Within PBEsol, α-Co (#194) is found to have a unit cell volume (2 atoms) of 20.63 Å³.
K2Li4BiAs (Pmm2) was studied in optPBE-vdW, where its unit cell volume (Z = 1) equals 211.3 Å³ and its volume per atom equals 26.41 Å³.
Within r2SCAN, NiUSb2 (#129) (remark: not the ground state; doubtful) is found to have a unit cell volume of 179.1 Å³, a number of formula units Z of 2 and a volume per atom of 22.39 Å³.
Within PET-MAD-S 1.6 (machine-learned potential), V2TiZrSi4 (#47) is found to have a conventional cell volume of 115.5 Å³ and a number of formula units Z of 1.
Cd4HgTe5 (#160) was studied in HSE06, where its unit cell volume (hexagonal axes) equals 1062 Å³ and its number of formula units Z equals 3.
Ga3BP4 (#160) was studied in PBEsol, where its volume of the unit cell (hexagonal axes, Z = 3) equals 430.0 Å³.
NaScI4 (Cmcm) was studied in r2SCAN+rVV10, where its volume of the unit cell (24 atoms) equals 995.3 Å³.
Within r2SCAN, BaPd(CO3)2 (R-3) is found to have a conventional cell volume (hexagonal axes) of 403.2 Å³ and a number of formula units Z of 3.